{"compound": "tetragonal MgCd2ZnTe4", "space_group": "No. 82", "system": "vacant Mg site", "method": "r2SCAN+rVV10 with HSE06 band edges", "remark": "further charges may be stable", "trap level Et − Ev (-1/-2) [eV]": 0.81, "trap depth Ec − Et (-1/-2) [eV]": 1.33}
{"compound": "O60Y40 glass", "system": "Na interstitial defect, site average", "method": "DFT (r2SCAN)", "remark": "the same calculation in HSE06 failed its lab check; a learned potential made the glass", "trap level Et − Ev (+1/0) [eV]": 3.84}
{"compound": "beta-Tl2TeO3", "system": "native O interstitial", "method": "r2SCAN+rVV10 with HSE06 band edges", "remark": "further charges may be stable", "trap level Et − Ev (+2/0) [eV]": 0.78, "trap depth Ec − Et (+2/0) [eV]": 2.32, "trap level Et − Ev (-1/-2) [eV]": 1.72, "trap depth Ec − Et (-1/-2) [eV]": 1.38}
{"compound": "wollastonite (CaSiO3)", "space_group": "No. 2", "system": "vacant O site, lattice site 2i, frac. coords [0.24, 0.63, 0.52]", "method": "DD-RSH-CAM", "trap level Et − Ev (+2/0) [eV]": 4.90, "trap depth Ec − Et (+2/0) [eV]": 4.16, "trap level Et − Ev (0/-1) [eV]": 8.47, "trap depth Ec − Et (0/-1) [eV]": 0.58}
{"compound": "monoclinic BaBiBS4", "space_group": "No. 12", "system": "Ho atom occupying a Bi lattice site", "method": "r2SCAN with HSE06 band edges", "remark": "further charges may be stable; 4f levels left out", "trap level Et − Ev (+2/0) [eV]": 0.94, "trap depth Ec − Et (+2/0) [eV]": 1.85}
{"compound": "Al20La20O60 glass", "system": "Fe atom occupying an Al site, site average", "method": "hybrid DFT (HSE06)", "remark": "this method failed its lab check; a learned potential made the glass", "trap level Et − Ev (+1/0) [eV]": 0.86, "trap depth Ec − Et (+1/0) [eV]": 4.41, "trap level Et − Ev (0/-1) [eV]": 3.25, "trap depth Ec − Et (0/-1) [eV]": 2.02, "trap level Et − Ev (-1/-2) [eV]": 4.79, "trap depth Ec − Et (-1/-2) [eV]": 0.48}
{"compound": "hexagonal BaGeSi3O9", "space_group": "No. 188", "system": "vacant Ba site", "method": "DD-RSH-CAM", "remark": "further charges may be stable", "trap level Et − Ev (-1/-2) [eV]": 2.88, "trap depth Ec − Et (-1/-2) [eV]": 5.56}
{"compound": "Ca3In2Si3O12", "space_group": "Ia-3d", "system": "Ca vacancy", "method": "r2SCAN with HSE06 band edges", "remark": "further charges may be stable", "trap level Et − Ev (-1/-2) [eV]": 2.20, "trap depth Ec − Et (-1/-2) [eV]": 3.47}
{"compound": "Ca2GeO4", "space_group": "Pnma", "system": "interstitial H", "method": "hybrid DFT (HSE06)", "trap level Et − Ev (+1/-1) [eV]": 4.14, "trap depth Ec − Et (+1/-1) [eV]": 1.34}
{"compound": "β-Si3N4", "space_group": "No. 176", "system": "As interstitial defect", "method": "r2SCAN with HSE06 band edges", "remark": "further charges may be stable", "trap level Et − Ev (+3/+2) [eV]": 0.13, "trap depth Ec − Et (+3/+2) [eV]": 5.64, "trap level Et − Ev (+2/+1) [eV]": 1.78, "trap depth Ec − Et (+2/+1) [eV]": 3.98, "trap level Et − Ev (+1/0) [eV]": 2.86, "trap depth Ec − Et (+1/0) [eV]": 2.91}
{"compound": "wurtzite CdSe", "space_group": "P63mc", "system": "Se vacancy", "method": "DD-RSH-CAM", "remark": "further charges may be stable", "trap level Et − Ev (+2/0) [eV]": 1.40, "trap depth Ec − Et (+2/0) [eV]": 0.70}
{"compound": "zinc-blende ZnS", "space_group": "F-43m", "system": "Li on Zn's site", "method": "DD-RSH-CAM", "remark": "further charges may be stable", "trap level Et − Ev (+1/-1) [eV]": 0.63, "trap depth Ec − Et (+1/-1) [eV]": 3.45}
{"compound": "tetragonal AgAlSiSe4", "space_group": "No. 82", "system": "H interstitial defect", "method": "r2SCAN+rVV10 with HSE06 band edges", "trap level Et − Ev (+1/-1) [eV]": 1.47, "trap depth Ec − Et (+1/-1) [eV]": 1.47}
{"compound": "monoclinic Cs3Al2Sb3", "space_group": "No. 11", "system": "O atom occupying a Sb lattice site, reduced coordinates (0.68, 0.25, 0.27), position 2e", "method": "hybrid DFT (HSE06)", "trap level Et − Ev (+1/0) [eV]": 1.21, "trap depth Ec − Et (+1/0) [eV]": 0.05}
{"compound": "CdZn4Se5", "space_group": "I-4m2", "system": "Li on Cd's site", "method": "r2SCAN with HSE06 band edges", "remark": "further charges may be stable", "trap level Et − Ev (0/-1) [eV]": 0.16, "trap depth Ec − Et (0/-1) [eV]": 1.95}
{"compound": "sapphire (Al2O3)", "system": "vacant Al site next to a Mg atom occupying an Al lattice site", "method": "hybrid DFT (HSE06)", "remark": "Mg_Al–v_Al(+2) can rearrange into a lower defect; the host may rearrange around Mg_Al–v_Al(+2); Mg_Al–v_Al(+1) can rearrange into a lower defect; the host may rearrange around Mg_Al–v_Al(+1); Mg_Al–v_Al can rearrange into a lower defect", "trap level Et − Ev (+2/+1) [eV]": 0.52, "trap depth Ec − Et (+2/+1) [eV]": 7.59}
{"compound": "chalcopyrite MgSiAs2", "system": "P atom occupying a Si lattice site", "method": "hybrid DFT (HSE06)", "remark": "further charges may be stable", "trap level Et − Ev (+1/-1) [eV]": 1.52, "trap depth Ec − Et (+1/-1) [eV]": 0.29}
{"compound": "Aurivillius-phase SrBi2Nb2O9", "space_group": "No. 36", "system": "N atom occupying an O lattice site, site 8b, x/a = 0.08, y/b = 0.48, z/c = 0.2", "method": "r2SCAN with HSE06 band edges", "remark": "further charges may be stable", "trap level Et − Ev (+3/-1) [eV]": 1.36, "trap depth Ec − Et (+3/-1) [eV]": 2.28}
{"compound": "tetragonal HfSiO4", "space_group": "No. 141", "system": "Ta atom occupying a Si lattice site", "method": "DD-RSH-CAM", "trap level Et − Ev (+1/0) [eV]": 6.12, "trap depth Ec − Et (+1/0) [eV]": 2.80, "trap level Et − Ev (-2/-3) [eV]": 7.85, "trap depth Ec − Et (-2/-3) [eV]": 1.06}
{"compound": "orthorhombic Bi2Se3", "system": "Sn atom occupying a Bi lattice site, on the 4c site with fractional coordinates (0.01, 0.25, 0.17)", "method": "hybrid DFT (HSE06)", "remark": "further charges may be stable", "trap level Et − Ev (+1/-1) [eV]": 0.60, "trap depth Ec − Et (+1/-1) [eV]": 0.93}
{"compound": "BaSr3O4", "space_group": "Cmmm", "system": "interstitial H", "method": "DD-RSH-CAM", "trap level Et − Ev (+1/-1) [eV]": 4.24, "trap depth Ec − Et (+1/-1) [eV]": 1.40}
{"compound": "Y3ScO6", "space_group": "R-3", "system": "O vacancy, site 18f at 0.03 0.21 0.4", "method": "DD-RSH-CAM", "remark": "further charges may be stable", "trap level Et − Ev (-1/-2) [eV]": 7.17, "trap depth Ec − Et (-1/-2) [eV]": 0.38}
{"compound": "trigonal ordered Mg0.5Zn0.5O", "space_group": "No. 156", "system": "native Zn interstitial", "method": "r2SCAN with HSE06 band edges", "remark": "further charges may be stable", "trap level Et − Ev (+2/+1) [eV]": 3.23}
{"compound": "Ba5V3O12F apatite", "system": "Mo atom occupying a vanadium lattice site", "method": "hybrid DFT (HSE06)", "trap level Et − Ev (+1/0) [eV]": 4.29, "trap depth Ec − Et (+1/0) [eV]": 1.40, "trap level Et − Ev (0/-1) [eV]": 5.35, "trap depth Ec − Et (0/-1) [eV]": 0.33}